Calculated properties

[HSE06+D3(BJ)] SnPtS2Se2 in C2/m, +0.8% axial strain in the [001] direction: lowest zone-center optical phonon frequency (negative if imaginary) = 87.35 cm⁻¹
[rigid-ion Morse (force field)] double perovskite MgNd2TiO6: lowest zone-center optical phonon frequency (negative if imaginary) = 72.65 cm⁻¹
[DFT (PBEsol)] Cu2ZnBr4 in I-42m: lowest zone-center optical phonon frequency (negative if imaginary) = 51.59 cm⁻¹
[DFT (PBEsol)] SrPt2P2 in I4/mmm: lowest zone-center optical phonon frequency (negative if imaginary) = -33.57 cm⁻¹